{"compound": "CdPdSn2O6", "space_group": "Cmmm", "system": "gap: HSE06, wavelength: 589, thickness: 500", "method": "r²SCAN+rVV10 with independent particles and HSE06's gap, at long wavelengths", "n(0) (IPA)": 2.13, "long-wavelength birefringence in the independent-particle approximation": 0.060}